First-principles data

[r2SCAN+rVV10] Rb3AsSe16 in Fd-3: band centre from the valence band top (filled shells, Se 4p) = -2.63 eV
[r2SCAN+U] Rb3K3PuI8 in R-3m: band centre from the valence band top (filled shells, Pu 5f) = -0.33 eV, electrons per atom (filled shells, I 5p) = 5.6, band centre from the valence band top (filled shells, I 5p) = -4.08 eV
[r2SCAN+rVV10] Tl3CrSe3 in P21/m: band centre from the valence band top (filled shells, Se 4p) = -2.85 eV
[r2SCAN+rVV10] CsMgPuSe3 in Cmcm: band centre from the valence band top (filled shells, Se 4p) = -2.32 eV
[r2SCAN+rVV10] Cs2AgAlCl6 in P-3m1: band centre from the valence band top (filled shells, Cl 3p) = -2.57 eV
[r2SCAN+rVV10] CdInBr3 in Pnma: band centre from the valence band top (filled shells, Br 4p) = -2.72 eV
[r2SCAN+rVV10] Tl2HgCl4 in Pbam: band centre from the valence band top (filled shells, Cl 3p) = -2.04 eV
[r2SCAN meta-GGA] Li3LaBi2 in P-3m1: band centre from the valence band top (filled shells, Bi 6p) = -1.97 eV
[r2SCAN meta-GGA] CeHSe in P63/mmc: band centre from the valence band top (filled shells, Se 4p) = -3.23 eV
[r2SCAN+rVV10] SrLaAgSe3 in Pnma: band centre from the valence band top (filled shells, Se 4p) = -1.98 eV
[r2SCAN+rVV10] lead hexachloroplatinate in R-3m: band centre from the valence band top (filled shells, Cl 3p) = -2.02 eV
[r2SCAN+rVV10] RbSbS2 in P-1: band centre from the valence band top (filled shells, S 3p) = -1.83 eV
[r2SCAN+rVV10] GeAsP in C2: band centre from the valence band top (filled shells, As 4p) = -2.84 eV, electrons per atom (filled shells, P 3p) = 3.5, band centre from the valence band top (filled shells, P 3p) = -2.90 eV
[r2SCAN+rVV10] CsCe2CuTe4 in Cmcm: band centre from the valence band top (filled shells, Cu 3d) = -2.09 eV, electrons per atom (filled shells, Te 5s) = 1.7, band centre from the valence band top (filled shells, Te 5s) = -10.82 eV, electrons per atom (filled shells, Te 5p) = 4.7, band centre from the valence band top (filled shells, Te 5p) = -2.35 eV
[r2SCAN+rVV10] CsKGeTeS2 in C2/m: band centre from the valence band top (filled shells, S 3p) = -2.22 eV
[r2SCAN+rVV10] Rb2Ce2MgS6 in C2/m: band centre from the valence band top (filled shells, S 3p) = -1.02 eV
[r2SCAN+rVV10] CeH2Cl6 in C2/c: band centre from the valence band top (filled shells, Cl 3p) = -1.23 eV
[r2SCAN+rVV10] KCuUSe3 in Cmcm: band centre from the valence band top (filled shells, U 5f) = -0.70 eV, electrons per atom (filled shells, Se 4p) = 4.6, band centre from the valence band top (filled shells, Se 4p) = -2.90 eV
[r2SCAN+rVV10] CsBiSnSe4 in P21/m: band centre from the valence band top (filled shells, Sn 5s) = -7.91 eV, electrons per atom (filled shells, Sn 5p) = 2.1, electrons per atom (filled shells, Se 4p) = 4.6, band centre from the valence band top (filled shells, Se 4p) = -1.75 eV
[r2SCAN+rVV10] diindium pentatelluride(II) in C2/c: band centre from the valence band top (filled shells, Te 5p) = -2.35 eV
[r2SCAN+U] KNaPuCl6 in P-31c: band centre from the valence band top (filled shells, Cl 3p) = -1.26 eV
[r2SCAN+rVV10] CsCaBiCl6 in P312: band centre from the valence band top (filled shells, Cl 3p) = -1.43 eV
[r2SCAN+rVV10] K2CeI2Cl4 in C2/m: band centre from the valence band top (filled shells, I 5p) = -0.58 eV, electrons per atom (filled shells, Cl 3p) = 5.4, band centre from the valence band top (filled shells, Cl 3p) = -1.97 eV
[r2SCAN+rVV10] CsLi2LaI6 in R-3: band centre from the valence band top (filled shells, I 5p) = -1.05 eV
[r2SCAN meta-GGA] LaCu3S3 in P-31m: band centre from the valence band top (filled shells, S 3p) = -4.02 eV
[r2SCAN+rVV10] BaYAgTe3 in C2/m: band centre from the valence band top (filled shells, Te 5s) = -10.62 eV, electrons per atom (filled shells, Te 5p) = 4.9, band centre from the valence band top (filled shells, Te 5p) = -2.17 eV
[r2SCAN+rVV10] BaGa2Te2S2 in Cccm: band centre from the valence band top (filled shells, Te 5s) = -10.26 eV, electrons per atom (filled shells, Te 5p) = 4.6, band centre from the valence band top (filled shells, Te 5p) = -1.71 eV, electrons per atom (filled shells, S 3p) = 4.8, band centre from the valence band top (filled shells, S 3p) = -2.32 eV
[r2SCAN+rVV10] K2InGaBr4 in P2/m: band centre from the valence band top (filled shells, Ga 4s) = -3.25 eV, electrons per atom (filled shells, Ga 4p) = 0.8, electrons per atom (filled shells, Br 4p) = 5.5, band centre from the valence band top (filled shells, Br 4p) = -2.18 eV
[r2SCAN+U] thallium cobalt trichloride in Pbca: band centre from the valence band top (filled shells, Cl 3p) = -1.89 eV
[r2SCAN+rVV10] CsNaThCl6 in P-31c: band centre from the valence band top (filled shells, Cl 3p) = -0.74 eV
[r2SCAN meta-GGA] GaCr5S8 in Cm: band centre from the valence band top (filled shells, S 3p) = -3.10 eV
[r2SCAN meta-GGA] HgIn2S4 in Fd-3m: band centre from the valence band top (filled shells, S 3p) = -2.02 eV